{"formula": "tetragonal Y₂PtAg", "sg": "P4/mmm", "xc": "SCAN", "volume of the unit cell [Å³]": 87.91, "number of formula units Z": 1, "volume per atom [Å³]": 21.98}
{"formula": "cubic MoAu₃", "sg": "Fm3̄m", "xc": "MACE-MPA-0 (machine-learned potential)", "remark": "not the ground state", "conventional cell volume (16 atoms) [Å³]": 280.1}
{"formula": "monoclinic Rb₆Fe₂O₅", "sg": "Cm", "xc": "PBE+U", "unit cell volume [Å³]": 617.8, "number of formula units Z": 2, "volume per atom [Å³]": 23.76}
{"formula": "tetragonal In₄GeSb₂Te", "sg": "I4̄2m", "xc": "PET-MAD-S 1.6+D3(BJ) (machine-learned potential)", "volume of the conventional unit cell (Z = 2) [Å³]": 531.3, "volume per atom [Å³]": 33.20}